First-principles data

| formula | space group | case | functional | electronic heat capacity coefficient γ [mJ/(mol K²)] | lab value |
|---|---|---|---|---|---|
| Sr4MoWO8 | No. 65 | - | PBEsol+DMFT | 44.07 | - |
| Ti2Mn2Ir2GaAl | No. 115 | fixed Ti2Mn2Co2GaAl cell | PBEsol+DMFT | 33.592 | - |
| Sc3Pd2Ga3Si | No. 189 | - | PBEsol+DMFT | 6.408 | - |
| Mn (0001) surface | No. 194 | 9.9 Å thick film | PBEsol+DMFT | 4.153 | - |
| ZrVB4 | P6/mmm | - | PBEsol+DMFT | 5.136 | - |
| CoPtAl6 | No. 160 | - | PBEsol+DMFT | 17.104 | - |
| TaIrCo4 | No. 216 | biaxial ε∥ = -0.75%, (001) plane | PBEsol+DMFT | 73.38 | - |
| Zr4NbN4 | No. 87 | - | PBEsol+DMFT | 8.127 | - |
| FeV2InN | No. 123 | - | PBEsol+DMFT | 41.750 | - |
| PdNi4 | No. 87 | - | PBEsol+DMFT | 123.40 | - |
| Ag2PtPd | No. 123 | - | PBEsol+DMFT | 4.696 | - |
| Ta5VPd2 | No. 115 | - | PBEsol+DMFT | 25.304 | - |
| Ba2Mn2Rh2As3P | No. 5 | external pressure of 4.5 GPa | PBEsol+DMFT | 22.38 | - |
| CuNi2In | No. 119 | fixed PtNi2In cell | PBEsol+DMFT | 9.084 | - |
| Ti3Fe2Al | P4/mmm | - | PBEsol+DMFT | 16.674 | - |
| Ni2In | No. 227 | - | PBEsol+DMFT | 17.355 | - |
| Mo6AlSi | Pm-3 | - | PBEsol+DMFT | 10.256 | - |
| NiAg2Cu4 | R3m | (11-20) surface, 4.0 Å film | PBEsol+DMFT | 13.160 | - |
| Fe6AlSnC2 | No. 123 | P4/mmm atomic arrangement with 67% mixed pairs | PBEsol+DMFT | 118.7 | - |
| NbTa2W3 | No. 123 | - | PBEsol+DMFT | 10.764 | - |
| Ti5Te | Cmmm | - | PBEsol+DMFT | 32.376 | - |
| V2AsC MAX phase | - | - | PBEsol+DMFT | 8.368 | Sommerfeld coefficient 11.68 mJ/(mol K²) (MAX phase, low-temperature heat capacity) |
| PtCo2CuAl4 | No. 139 | - | PBEsol+DMFT | 19.408 | - |
| TiIrCoPt | F-43m | - | PBEsol+DMFT | 44.28 | - |